{"formula": "FeIn2S4", "sg": "I-4", "xc": "LDA", "remark": "another spin order may be lower", "magnetic moment [μB per formula unit]": 4.00}